DFT results

| crystal | symmetry | functional | remark | result |
|---|---|---|---|---|
| Cu₂YSi | P3m1, trigonal | r2SCAN | - | volume of the conventional unit cell (72 atoms) 1212 Å³ |
| Ca₂N | R-3m, rhombohedral | MS2 | - | volume of the conventional unit cell (hexagonal axes, 9 atoms) 218.0 Å³ |
| TiAgNaRb₂Se₄ | C222, orthorhombic | PBEsol | - | volume of the conventional unit cell (Z = 2) 547.7 Å³; volume per atom 30.43 Å³ |
| C₇Si₅ | C2, monoclinic | PET-MAD-S 1.6 (machine-learned potential) | - | volume of the conventional unit cell 231.9 Å³; number of atoms in the cell 24 |
| PbAsO₃ | Fm-3m, cubic | MACE-MPA-0 (machine-learned potential) | - | volume of the conventional unit cell (40 atoms) 528.4 Å³ |
| FePd | Pm-3m | PBE | not the ground state | volume of the conventional unit cell 28.33 Å³; number of atoms in the cell 2 |
| SnBa₄Si₃Ge₄ | P1, triclinic | r2SCAN | - | volume of the conventional unit cell 337.1 Å³; number of atoms in the cell 12 |
| Mn₂Ti Laves phase | - | B3LYP | - | volume of the conventional unit cell (Z = 4) 191.6 Å³; volume per atom 15.97 Å³ |
| SnHf₂O₆ | Pnnm, orthorhombic | r2SCAN | - | volume of the conventional unit cell (Z = 2) 223.6 Å³ |
| Ga₄NiRu₂La | R-3m, rhombohedral | PBEsol | - | volume of the conventional unit cell (hexagonal axes, 24 atoms) 397.4 Å³ |
| La3AsS3 | R3c | r2SCAN | - | volume of the conventional unit cell (hexagonal axes, Z = 6) 1047 Å³ |
| AuInTe2 | I-42m | PET-MAD-S 1.6+D3(BJ) (machine-learned potential) | - | volume of the conventional unit cell 523.0 Å³; number of atoms in the cell 16 |